DFT results

## Ca5PdIn4 (P4/mmm)
r2SCAN meta-GGA results
ε_2 at 0.5 eV excluding the intraband (Drude) term: 26
ε_2 at 0.75 eV excluding the intraband (Drude) term: 16
ε_2 at 1 eV excluding the intraband (Drude) term: 14
ε_2 at 1.25 eV excluding the intraband (Drude) term: 15
ε_2 at 1.5 eV excluding the intraband (Drude) term: 17
ε_2 at 2 eV excluding the intraband (Drude) term: 8.4

## Ca3Cu2Zn2Bi4 (P-3m1)
r²SCAN+rVV10 results
ε_2 at 0.5 eV excluding the intraband (Drude) term: 2.5
ε_2 at 0.75 eV excluding the intraband (Drude) term: 1.7
ε_2 at 1 eV excluding the intraband (Drude) term: 2.4
ε_2 at 1.25 eV excluding the intraband (Drude) term: 4.1
ε_2 at 1.5 eV excluding the intraband (Drude) term: 6.5
ε_2 at 2 eV excluding the intraband (Drude) term: 26